When LaPd2PtSi (I4mm) is calculated with r²SCAN, the computed E_gap is 0.00 eV.

As measured, unstrained Sb2Te3 (tetradymite, R-3m) has a band gap of 0.3 eV (298 K). We ran HSE06+D3(BJ) on rhombohedral Sb₂Te₃ (R-3m, rhombohedral) (+1.6% axial strain in the [1-100] direction) (remark: doubtful: the gap is so narrow that the bands may be crossed or inverted) and found that its computed E_gap is 0.05 eV.

When cubic Lu3 Zr1 (Pm-3m, cubic) is calculated with rev-vdW-DF2, the computed E_gap is 0.00 eV.

When Cs3Rb2H5 (C2/m) is calculated with HSE06, the computed E_gap is 3.26 eV.